Computed values

r2SCAN+rVV10 predicts that C3H7N3O4S (P21/c) has a distance to the next valence band of 0.00 eV. r2SCAN gives Er2UO6 (Immm) a distance to the next valence band of 0.52 eV.